Simulation summary

compound; symmetry; system; theory; remark; average volume per atom [Å³ per atom]
CaLa2TiO6; P21/c; -; r²SCAN+rVV10; -; 13.4
Gd3Nb0.7Sb0.3O7; Cmcm; random substitutional alloy; r2SCAN meta-GGA; The cell didn't keep the structure that is given, since the atoms of one kind of site moved 0.22 Å together, so its values are those of a distorted form; 13.8